Computed values

Within DFT (r2SCAN), La$_3$Mg$_2$Ga (P$\bar{3}$m1, #164) is found to have an energy above the ground-state hull of 43 meV per atom, a cohesive energy of the solid of 3.29 eV/atom, a DOS at the Fermi level of 1.00 per eV per atom, a bare Sommerfeld coefficient of 14.10 mJ/(mol K²) and a density of 5.01 g/cm^3. CaCu$_3$Ga$_2$ (P6/mmm, #191) was studied in DFT (r2SCAN), where its energy above the ground-state hull equals 16 meV per atom, its cohesive energy of the solid equals 3.52 eV/atom, its DOS at the Fermi level equals 0.36 per eV per atom, its bare Sommerfeld coefficient equals 5.10 mJ/(mol K²) and its density equals 6.44 g/cm^3. Na$_3$LiU$_2$S$_6$ (C2/m, #12) was studied in DFT (r2SCAN), where its energy above the ground-state hull equals 3 meV per atom, its cohesive energy of the solid equals 4.50 eV/atom, its DOS at the Fermi level equals 0.18 per eV per atom, its bare Sommerfeld coefficient equals 5.0 mJ/(mol K²), its density equals 4.57 g/cm^3 and its formation energy with SOC equals -1.715 eV/atom. Within DFT (r2SCAN), Ir$_2$Zn$_5$ (C2/c, #15) is found to have an energy above the ground-state hull of 54 meV per atom, a cohesive energy of the solid of 3.33 eV/atom, a DOS at the Fermi level of 0.20 per eV per atom, a bare Sommerfeld coefficient of 3.29 mJ/(mol K²), a density of 12.06 g/cm^3 and a formation energy with SOC of -0.228 eV/atom. Mn$_3$Zn$_5$ (Cmmm, #65) was studied in DFT (r2SCAN), where its energy above the ground-state hull equals 22 meV per atom, its cohesive energy of the solid equals 2.22 eV/atom, its DOS at the Fermi level equals 0.40 per eV per atom, its bare Sommerfeld coefficient equals 7.52 mJ/(mol K²) and its density equals 7.25 g/cm^3. Mg$_4$ZrAg$_5$ (P4/mmm, #123) was studied in DFT (r2SCAN), where its energy above the ground-state hull equals 22 meV per atom, its cohesive energy of the solid equals 2.86 eV/atom, its DOS at the Fermi level equals 0.37 per eV per atom, its bare Sommerfeld coefficient equals 8.7 mJ/(mol K²) and its density equals 6.56 g/cm^3. BaTi$_4$Se$_8$ (R$\bar{3}$m, #166) was studied in r2SCAN+rVV10, where its energy above the ground-state hull equals 22 meV per atom, its cohesive energy of the solid equals 4.84 eV/atom, its DOS at the Fermi level equals 0.55 per eV per atom, its bare Sommerfeld coefficient equals 16.9 mJ/(mol K²) and its density equals 4.54 g/cm^3. VAu2Zn (P4/mmm) was studied in DFT (r2SCAN), where its energy above the ground-state hull equals 0.0 meV per atom, its cohesive energy of the solid equals 3.45 eV/atom, its DOS at the Fermi level equals 0.42 per eV per atom, its bare Sommerfeld coefficient equals 3.96 mJ/(mol K²), its density equals 13.32 g/cm^3 and its formation energy with SOC equals -0.224 eV/atom. LaAu$_2$GaAl (P4/nmm, #129) was studied in DFT (r2SCAN), where its energy above the ground-state hull equals 0.0 meV per atom, its cohesive energy of the solid equals 4.25 eV/atom, its DOS at the Fermi level equals 0.53 per eV per atom, its bare Sommerfeld coefficient equals 6.25 mJ/(mol K²), its density equals 10.05 g/cm^3 and its formation energy with SOC equals -0.833 eV/atom. Rb$_3$BaCe$_2$S$_6$ (C2/m, #12) was studied in r2SCAN+rVV10, where its energy above the ground-state hull equals 0.0 meV per atom, its cohesive energy of the solid equals 4.69 eV/atom, its DOS at the Fermi level equals 0.91 per eV per atom, its bare Sommerfeld coefficient equals 25.7 mJ/(mol K²) and its density equals 3.94 g/cm^3. Within DFT (r2SCAN), Cu$_{15}$Zn$_4$Si (P4/mmm, #123) is found to have an energy above the ground-state hull of 8 meV per atom, a cohesive energy of the solid of 3.52 eV/atom, a DOS at the Fermi level of 0.29 per eV per atom, a bare Sommerfeld coefficient of 13.8 mJ/(mol K²) and a density of 8.71 g/cm^3. Within DFT (r2SCAN), BaMgSn (P4/nmm, #129) is found to have an energy above the ground-state hull of 0.0 meV per atom, a cohesive energy of the solid of 3.03 eV/atom, a DOS at the Fermi level of 0.09 per eV per atom, a bare Sommerfeld coefficient of 0.60 mJ/(mol K²), a density of 4.67 g/cm^3 and a formation energy with SOC of -0.701 eV/atom. TmRhB$_4$ (Pbam, #55) was studied in DFT (r2SCAN), where its energy above the ground-state hull equals 0.0 meV per atom, its DOS at the Fermi level equals 0.22 per eV per atom, its bare Sommerfeld coefficient equals 3.06 mJ/(mol K²) and its density equals 8.77 g/cm^3. SrNb$_7$O$_9$ (P4/mmm, #123) was studied in DFT (r2SCAN), where its energy above the ground-state hull equals 0.0 meV per atom, its cohesive energy of the solid equals 6.76 eV/atom, its DOS at the Fermi level equals 0.23 per eV per atom, its bare Sommerfeld coefficient equals 9.2 mJ/(mol K²) and its density equals 6.77 g/cm^3. ZnMnSnS$_4$ (Imma, #74) was studied in DFT (r2SCAN), where its energy above the ground-state hull equals 41 meV per atom, its cohesive energy of the solid equals 3.60 eV/atom, its DOS at the Fermi level equals 0.06 per eV per atom, its bare Sommerfeld coefficient equals 0.91 mJ/(mol K²), its density equals 4.25 g/cm^3 and its formation energy with SOC equals -0.768 eV/atom. Within DFT (r2SCAN), La$_2$Zn$_2$Ga (C2/m, #12) is found to have an energy above the ground-state hull of 57 meV per atom, a cohesive energy of the solid of 3.19 eV/atom, a DOS at the Fermi level of 0.70 per eV per atom, a bare Sommerfeld coefficient of 8.30 mJ/(mol K²) and a density of 6.63 g/cm^3.